Calculated properties

compound  space group  case  theory  result
monoclinic EuYF5  C2/c, monoclinic  151Eu Mössbauer spectroscopy  r²SCAN  isomer shift against EuF3 (Eu) -15.6 mm/s; quadrupole coupling (Eu) 11.00 mm/s; field gradient Vzz (Eu) 8.75 ×10²¹ V/m²; field gradient's asymmetry (Eu) 0.38
cubic Ra2EuTeO6  Fm-3m, cubic  151Eu Mössbauer spectroscopy  r²SCAN  isomer shift against EuF3 (Eu) -9.8 mm/s; quadrupole coupling (Eu) 0.00 mm/s
tetragonal RbEuBi  P4/nmm, tetragonal  151Eu Mössbauer spectroscopy  r2SCAN+rVV10  isomer shift against EuF3 (Eu) -9.5 mm/s; quadrupole coupling (Eu) 5.39 mm/s; field gradient Vzz (Eu) 4.29 ×10²¹ V/m²; field gradient's asymmetry (Eu) 0.00
orthorhombic EuP6N12H4  Fmm2, orthorhombic  151Eu Mössbauer spectroscopy  r²SCAN  isomer shift against EuF3 (Eu) -13.8 mm/s; quadrupole coupling (Eu) -20.21 mm/s; field gradient Vzz (Eu) -16.1 ×10²¹ V/m²; field gradient's asymmetry (Eu) 0.04